Lu7YC3N (No. 8) was studied in r²SCAN, where its average volume per atom equals 20.3 Å^3/atom.

Ca8Ga12O27 (No. 38) was studied in HSE, where its average volume per atom equals 15.8 Å^3/atom.

Within r²SCAN, AlCaSr2O4F (No. 69) is found to have an average volume per atom of 13.4 Å^3/atom.

Within HSE06+D3, H2AlI5 (No. 1) is found to have an average volume per atom of 39.0 Å^3/atom.

HgCd2Mg3Te6 (No. 8) (-1.5% uniaxial strain along [100]) was studied in r²SCAN, where its average volume per atom equals 34.4 Å^3/atom.

Within r²SCAN, La4Mg3Ca3 (No. 10) (remark: doubtful: the cells may differ in a second way, such as a distortion that only some of them made, so their differences needn't come from the stated change) is found to have an average volume per atom of 34.3 Å^3/atom.

Within TM, GaAlIn2P2Sb2 (No. 6) is found to have an average volume per atom of 26.7 Å^3/atom.

Within r2SCAN+D3(BJ)-ATM, SnAg2MgSe4 (No. 111) is found to have an average volume per atom of 27.0 Å^3/atom.